DFT results

compound  symmetry  functional  result
hexagonal YNb6Sn6  P6/mmm  r²SCAN  unscreened plasma energy of the conduction electrons 2.30 eV; minimum Drude plasma frequency over polarization directions 2.01 eV; lowest plasmon frequency 17.12 eV; solar-weighted absorptance of an optically thick sample 45 %; T_lum (film thickness 10 nm) 26 %; spectral width of the hyperbolic regime 0.00 eV
orthorhombic TaW3B4  Pmm2  r²SCAN  unscreened plasma energy of the conduction electrons 6.37 eV; minimum Drude plasma frequency over polarization directions 5.91 eV; localized surface plasmon resonance quality factor −ε_1/ε_2 at 633 nm 0.40; solar-weighted absorptance of an optically thick sample 35 %; T_lum (film thickness 10 nm) 26 %; spectral width of the hyperbolic regime 0.00 eV
orthorhombic Ba3Pd4Ge4  Immm  r²SCAN  unscreened plasma energy of the conduction electrons 3.35 eV; minimum Drude plasma frequency over polarization directions 2.56 eV; lowest plasmon frequency 11.84 eV; localized surface plasmon resonance quality factor −ε_1/ε_2 at 633 nm 0.55; solar-weighted absorptance of an optically thick sample 45 %; T_lum (film thickness 10 nm) 49 %
tetragonal HfTi3Pd12  P4/mmm  r²SCAN  unscreened plasma energy of the conduction electrons 2.24 eV; minimum Drude plasma frequency over polarization directions 1.87 eV; lowest plasmon frequency 9.27 eV; solar-weighted absorptance of an optically thick sample 40 %; T_lum (film thickness 10 nm) 10 %; spectral width of the hyperbolic regime 0.00 eV
hexagonal LaIn2  P6/mmm  r²SCAN  unscreened plasma energy of the conduction electrons 4.13 eV; minimum Drude plasma frequency over polarization directions 3.79 eV; lowest plasmon frequency 12.36 eV; localized surface plasmon resonance quality factor −ε_1/ε_2 at 633 nm 0.25; solar-weighted absorptance of an optically thick sample 42 %; T_lum (film thickness 10 nm) 27 %
monoclinic BaAgAuBi2  P21/m  r²SCAN+rVV10  unscreened plasma energy of the conduction electrons 3.93 eV; minimum Drude plasma frequency over polarization directions 2.20 eV; lowest plasmon frequency 10.67 eV; solar-weighted absorptance of an optically thick sample 46 %; T_lum (film thickness 10 nm) 30 %; spectral width of the hyperbolic regime 0.00 eV
orthorhombic Zr6C4P  Cmcm  r²SCAN  unscreened plasma energy of the conduction electrons 2.57 eV; minimum Drude plasma frequency over polarization directions 1.57 eV; lowest plasmon frequency 19.18 eV; solar-weighted absorptance of an optically thick sample 51 %; T_lum (film thickness 10 nm) 29 %; spectral width of the hyperbolic regime 0.00 eV
cubic YbFe4P12  Im-3  r²SCAN  unscreened plasma energy of the conduction electrons 1.36 eV; lowest plasmon frequency 21.95 eV; solar-weighted absorptance of an optically thick sample 58 %; T_lum (film thickness 10 nm) 27 %; average interband dielectric loss factor ε″ over the 800–2500 nm band 8.8